Simulation summary

crystal & symmetry & functional & result \\
\hline
monoclinic AgAu3Pt5Pd2 & No. 8 & PET-OMat-S (machine-learned potential) & unit cell volume 358.5 Å³; number of formula units Z 2; volume per atom 16.30 Å³ \\
monoclinic Al6WMoTi4 & No. 12 & DFT (r2SCAN) & unit cell volume 374.6 Å³; number of atoms in the cell 24 \\
SnSi5 & P3m1 & DFT (LDA) & unit cell volume 130.6 Å³; number of formula units Z 1; volume per atom 21.76 Å³ \\
trigonal Cd2SeTe & No. 156 & DFT-PBEsol & volume of the unit cell 124.3 Å³; number of formula units Z 1 \\
MgCd2S3 & P63mc & PET-MAD-S 1.6 (machine-learned potential) & unit-cell volume (Z = 2) 293.6 Å³; volume per atom 24.47 Å³ \\
orthorhombic Ag2NbS8P2 & No. 62 & DFT-PBE & unit-cell volume (Z = 8) 2317 Å³ \\
triclinic AlAsS3Se & No. 1 & SevenNet-l3i5 (machine-learned potential) & unit cell volume (6 atoms) 156.6 Å³ \\
orthorhombic Al3Se2S & No. 71 & PET-MAD-S 1.6 (machine-learned potential) & cell volume V 224.7 Å³; number of formula units Z 2 \\
orthorhombic GaNi4Y & No. 65 & MS1 & cell volume V 164.5 Å³; number of atoms in the cell 12 \\
tetragonal Al2Rh3Hf & No. 123 & DFT (r2SCAN) & cell volume V (6 atoms) 87.06 Å³ \\
tetragonal AuK2Br5 & No. 107 & MACE-MPA-0 (machine-learned potential) & conventional cell volume (Z = 2) 572.0 Å³ \\
rhombohedral MnMgBr4 & No. 166 & r2SCAN+U+rVV10 & unit cell volume (hexagonal axes) 481.1 Å³; number of formula units Z 3 \\